With r2SCAN, against HSE06's band edges, we obtain for Pd_i in orthorhombic MgSiAsP (I2_12_12_1, no. 24) a donor level below the CBM of 1.37 eV and a min(ET − EV, EC − ET) for the deepest defect level of 0.52 eV. With r2SCAN, against HSE06's band edges, we obtain for Cl_i in tetragonal Ac2MgO4 (I4/mmm, no. 139) a donor level below the CBM of 3.51 eV.